First-principles data

r²SCAN+rVV10 shifted to the HSE06 gap gives C<sub>4</sub>H<sub>12</sub>Cl<sub>2</sub>CoN<sub>20</sub> (P4nc, #104) a refractive index at long wavelengths of 1.72, an electronic permittivity of 2.97, a refractive index at 589 nm of 1.74, a birefringence at long wavelengths of 0.059, a birefringence at 589 nm of 0.062 and a Abbe number of 48.

r²SCAN shifted to the HSE06 gap gives K<sub>5</sub>TlF<sub>6</sub> (C2/m, #12) a refractive index at long wavelengths of 1.52, an electronic permittivity of 2.32, a refractive index at 589 nm of 1.54, a birefringence at long wavelengths of 0.000, a birefringence at 589 nm of 0.001 and a Abbe number of 43.

r²SCAN+rVV10 shifted to the HSE06 gap gives C<sub>20</sub>H<sub>16</sub>F<sub>8</sub>I<sub>4</sub>O<sub>4</sub> (P-1, #2) a refractive index at long wavelengths of 1.73, an electronic permittivity of 2.99, a refractive index at 589 nm of 1.77, a birefringence at long wavelengths of 0.301, a birefringence at 589 nm of 0.338 and a Abbe number of 27.

r²SCAN shifted to the HSE06 gap predicts that Cs<sub>3</sub>LiTi<sub>7</sub>O<sub>16</sub> (P1, #1) has a refractive index at long wavelengths of 2.02, an electronic permittivity of 4.06, a refractive index at 589 nm of 2.07, a birefringence at long wavelengths of 0.164, a birefringence at 589 nm of 0.184 and a Abbe number of 27.

r²SCAN+rVV10 shifted to the HSE06 gap gives CmAt2 (R3m) a refractive index at long wavelengths of 2.78, an electronic permittivity of 7.71, a refractive index at 589 nm of 2.97, a birefringence at long wavelengths of 0.300, a birefringence at 589 nm of 0.587 and an onset of direct absorption at 1 per μm of 1.60 eV.

r²SCAN shifted to the HSE06 gap gives Rb<sub>4</sub>Cd<sub>2</sub>PbSn (Amm2, #38) a refractive index at long wavelengths of 3.34, an electronic permittivity of 11.2, a refractive index at 589 nm of 4.03, a birefringence at long wavelengths of 0.726, a birefringence at 589 nm of 2.549 and an onset of direct absorption at 1 per μm of 0.78 eV.

r²SCAN+U+rVV10 shifted to the HSE06 gap predicts that MnCr<sub>2</sub>O<sub>8</sub> (P-3, #147) has a refractive index at long wavelengths of 2.39, an electronic permittivity of 5.69, a refractive index at 589 nm of 2.58, a birefringence at long wavelengths of 0.038, a birefringence at 589 nm of 0.000 and a Abbe number of 8.3.

r²SCAN+U shifted to the HSE06 gap gives CeMnAs2O8 (I-4m2) a refractive index at long wavelengths of 1.99, an electronic permittivity of 3.96, a refractive index at 589 nm of 2.09, a birefringence at long wavelengths of 0.104, a birefringence at 589 nm of 0.117 and a Abbe number of 8.8.

r²SCAN shifted to the HSE06 gap predicts that K<sub>2</sub>NpTaO<sub>6</sub> (Fm-3m, #225) has a refractive index at long wavelengths of 2.07, an electronic permittivity of 4.30, a refractive index at 589 nm of 2.14, an onset of direct absorption at 1 per μm of 3.15 eV, a calculated onset above band gap of 0.49 eV and an onset of direct absorption at 10 per μm of 3.34 eV.

r²SCAN shifted to the HSE06 gap gives Sr<sub>3</sub>Al<sub>4</sub>O<sub>9</sub> (P-1, #2) a refractive index at long wavelengths of 1.65, an electronic permittivity of 2.72, a refractive index at 589 nm of 1.67, a birefringence at long wavelengths of 0.011, a birefringence at 589 nm of 0.012 and a Abbe number of 56.

r²SCAN+U shifted to the HSE06 gap predicts that 15R-barium manganite has a refractive index at long wavelengths of 2.23, an electronic permittivity of 4.96, a refractive index at 589 nm of 2.33, a birefringence at long wavelengths of 0.178, a birefringence at 589 nm of 0.212 and a Abbe number of 16.

r²SCAN shifted to the HSE06 gap gives BaGaPaO<sub>5</sub> (C2/c, #15) a refractive index at long wavelengths of 1.85, an electronic permittivity of 3.43, a refractive index at 589 nm of 1.88, a birefringence at long wavelengths of 0.037, a birefringence at 589 nm of 0.038 and a Abbe number of 43.